Calculated properties

According to DFT-r2SCAN, AgBi4CuPt2 [P2/m] has a conventional cell volume of 187.6 Å³, a number of atoms in the cell of 8 and a volume per atom of 23.46 Å³.

At the DFT-r2SCAN level, SrCu2S2 [I41/amd] shows a unit cell volume of 442.0 Å³ and a number of formula units Z of 4.

At the DFT-PBE level, BaIPPb [Pmm2] shows a volume of the unit cell of 195.7 Å³, a number of formula units Z of 1 and a volume per atom of 48.93 Å³.

According to DFT-PBEsol, MoAl4 [Cm] has a conventional cell volume (Z = 6) of 475.5 Å³.

According to DFT (LDA), Ir2NbO8Rh [Imm2] has a cell volume V (24 atoms) of 254.3 Å³ and a volume per atom of 10.60 Å³.

At the PET-OMat-S (machine-learned potential) level, HfO6V2 [C2] shows a cell volume of 364.2 Å³ and a number of atoms in the cell of 18.

According to DFT-PBE, EuGa2 [Imma] has a unit cell volume (Z = 4) of 268.1 Å³.

At the HSE03 level, CdSnGe2As4 [I-4] shows a unit cell volume of 432.4 Å³ and a number of atoms in the cell of 16.

According to DFT-r2SCAN, iron tetraboride [P6_3/mmc] has a unit cell volume (10 atoms) of 71.50 Å³ and a volume per atom of 7.150 Å³.

At the DFT-r2SCAN level, AgBi2KO4 [C2/m] shows a volume of the conventional unit cell (Z = 2) of 306.7 Å³.

According to DFT-r2SCAN, CuF6GaK [C2] has a unit cell volume (Z = 2) of 270.6 Å³.

At the DFT-HSE06 level, ScRh2Cu [P4/mmm] shows a cell volume V (4 atoms) of 57.61 Å³.

According to MACE-MPA-0 (machine-learned potential), GeSi3Sn2 [I-4m2] has a cell volume of 305.6 Å³ and a number of atoms in the cell of 12.

At the PBE+D3(BJ) level, GeSSe [P3m1] shows a unit cell volume (Z = 2) of 123.5 Å³ and a volume per atom of 20.58 Å³.

According to DFT-r2SCAN, ScMg2Ga6 [P6/mmm] has a volume of the unit cell of 159.8 Å³ and a number of atoms in the cell of 9.

At the DFT-r2SCAN level, AsLaMgO [P4/nmm] shows a unit cell volume of 163.5 Å³, a number of formula units Z of 2 and a volume per atom of 20.44 Å³.

According to DFT-PBEsol, Ir3Sc5 [P6_3/mcm] has a volume of the unit cell (16 atoms) of 296.6 Å³.

According to r²SCAN+rVV10, BaGe2Li2Mg2 [R-3m] has a unit cell volume (hexagonal axes, Z = 3) of 474.2 Å³ and a volume per atom of 22.58 Å³.

According to DFT-r2SCAN, CuGaO [I4/mmm] has a unit cell volume of 345.6 Å³ and a number of atoms in the cell of 24.

According to r²SCAN-L, zirconium monosulfide [P4/nmm] has a volume of the unit cell of 72.05 Å³, a number of formula units Z of 2 and a volume per atom of 18.01 Å³.

At the DFT-PBEsol level, Cl2Fr3H [P-3m1] shows a unit-cell volume of 240.6 Å³ and a number of formula units Z of 1.

According to HSE12s, PdCo2PtGe2 [P3m1] has a unit-cell volume of 80.65 Å³, a number of formula units Z of 1 and a volume per atom of 13.44 Å³.

At the DFT-r2SCAN level, GeRh5V2 [P4/mmm] shows a volume of the conventional unit cell of 108.5 Å³, a number of formula units Z of 1 and a volume per atom of 13.56 Å³.

At the DFT-PBE level, Al3As5Sb2 [R3m] shows a unit cell volume (hexagonal axes) of 826.1 Å³, a number of atoms in the cell of 30 and a volume per atom of 27.54 Å³.

At the DFT-PBEsol level, Cd2S3Zn [P3m1] shows a conventional cell volume of 137.3 Å³ and a number of formula units Z of 1.

According to DFT-PBEsol, VRu3 [P63/mmc] has a cell volume of 105.9 Å³ and a number of formula units Z of 2.

According to PBE+D3(BJ), ordered InSe0.625S0.375 [Cm] has a unit cell volume (32 atoms) of 899.7 Å³.

According to DFT-HSE06, LaPPt [P-6m2] has a volume of the conventional unit cell of 62.94 Å³, a number of atoms in the cell of 3 and a volume per atom of 20.98 Å³.

According to DFT (LDA), HfSSe [P3m1] has a unit cell volume of 65.85 Å³, a number of formula units Z of 1 and a volume per atom of 21.95 Å³.

According to revPBE, monoclinic cupric fluoride has a unit cell volume (Z = 2) of 81.54 Å³.

At the HSE12 level, CsPdRbSi2 [P3m1] shows a cell volume (Z = 1) of 218.2 Å³ and a volume per atom of 43.65 Å³.

At the SevenNet-l3i5 (machine-learned potential) level, CuPdPtSn [F-43m] shows a unit-cell volume of 255.8 Å³, a number of atoms in the cell of 16 and a volume per atom of 15.99 Å³.